First-principles data

According to HSE06+SOC, mobile holes (h⁺) in TiP-type HfAs [P63/mmc] has a S at carrier concentration 1e+18 cm⁻³ and T = 600 K of -28 μV/K, a S at carrier concentration 1e+19 cm⁻³ and T = 600 K of -28 μV/K, a S at carrier concentration 1e+20 cm⁻³ and T = 600 K of -26 μV/K and a S at carrier concentration 1e+21 cm⁻³ and T = 600 K of 2 μV/K.
At the PET-OMat-S (machine-learned potential) level, MgAl2Te4 [P-42m] shows a lowest q = 0 optical phonon frequency ν_opt (minus sign if imaginary) of 60.67 1/cm, a lattice thermal conductivity at 300 K, averaged over x, y and z of 6.356 W/mK, a lattice thermal conductivity perpendicular to the c axis at 300 K of 7.385 W/mK, a phonon thermal conductivity along the c-axis at 300 K of 4.298 W/mK and an average κL at 300 K (isotopically pure) of 6.596 W/mK.
According to r2SCAN, phi-AgIn2 [I4/mcm] has an electron-phonon coupling parameter λep of 0.80, a relative contribution of the three lowest phonon branches to λ of 32 %, a superconducting transition temperature of 2.8 K, a Tc (anisotropic) of 2.9 K, a Tc^McMillan of 3.0 K and a Tc^AD of 3.1 K. When it is measured, the superconducting temperature is 2.4 K.
At the r2SCAN level, monoclinic Gd2MoO6 shows a √⟨u²⟩ per Cartesian component for Gd at 298 K of 0.070 angstrom, a √⟨u²⟩ per Cartesian component for Mo at 298 K of 0.067 angstrom and a √⟨u²⟩ per Cartesian component for O at 298 K of 0.088 angstrom.
According to r2SCAN, monoclinic Li3AgNp2S6 [C2/m] has a largest sphere-integrated spin magnetic moment of 2.88 μ_B.
At the r2SCAN level, Ruddlesden-Popper barium orthostannate (biaxially strained by -0.8% in the (001) plane) shows a calculated Eg of 3.5 eV.
According to r2SCAN, hexagonal zirconium nickel tin [P63mc] has a Zr 4d PDOS per atom integrated over occupied states of 3.1, an occupied Zr 4d band centre relative to EF of -2.52 eV, a Ni 3d PDOS per atom integrated over occupied states of 8.9, an occupied Ni 3d band centre relative to EF of -2.30 eV, a Sn 5s PDOS per atom integrated over occupied states of 1.3 and an occupied Sn 5s band centre relative to EF of -8.39 eV.
At the LDA level, 4H-zinc sulfide (uniaxial strain ε = +1.2% along [11-20]) shows a strain energy of 0.815 meV atom⁻¹ and a σ (uniaxial, tension positive) of 1.141 GPa.
At the r2SCAN level, rhombohedral Cu2NiMn3O8 [R-3m] shows a mean atomic volume of 10 Å3/atom.
According to r2SCAN, a dilute Si dopant in orthorhombic La2Ni2In [Pbam] (remark: it replaces Ni) has a dissolution enthalpy under solute-saturated conditions of 0.60 eV and a solute misfit volume of 8.5 Å³ per solute atom.
At the r²SCAN-L level, monoclinic Cs2Ag2Cd2Te3Se [C2] shows an electron band mass of 0.20 m0.
At the r2SCAN level, CrP4 [C2/c] shows an E_hull of 0.0 meV atom⁻¹, a cohesive energy Ec of 3.72 eV/atom and a ρ_calc of 3.76 g/cm3.
According to r²SCAN+U, Y2W2O7 [I41/a] has a ΔEf of -2.9 eV/atom.
According to r2SCAN, orthorhombic CuInZrSe2S [Cmcm] has a mean Bader atomic volume of copper of 12.9 Å^3, a mean Bader atomic volume of indium of 25.8 Å^3, a mean Bader atomic volume of zirconium of 13.2 Å^3, a mean Bader atomic volume of selenium of 29.6 Å^3 and a mean Bader atomic volume of sulfur of 23.2 Å^3.
According to HSE06, monoclinic Lu3ScSi4O14 [P2] has a ΔEf of -3.3 eV/atom.
According to r2SCAN, cubic CoPdCu6(111) [Fm-3m] has a γ_surf of 1.6 J/m^2.